Task: estimate the r²SCAN+rVV10 result for recoil-free γ-ray resonance absorption by europium-151 in EuI₂ (europium(II) iodide) in P2₁/c.
Answer: δIS (Eu, rel. to EuF₃) -14.0 mm/s, Eu quadrupole coupling constant -4.52 mm/s, electric field gradient Vzz at Eu -3.60 ×10²¹ V/m² and electric field gradient asymmetry η at the europium nucleus 0.35

Q: What does DFT-r2SCAN give for recoil-free γ-ray resonance absorption by europium-151 in europium palladium antimonide EuPd₂Sb₂ in P4/nmm?
A: The δIS (Eu, rel. to EuF₃) is -11.5 mm/s, the Eu quadrupole coupling constant is 3.12 mm/s, the electric field gradient Vzz at Eu is 2.48 ×10²¹ V/m² and the electric field gradient asymmetry η at the europium nucleus is 0.09.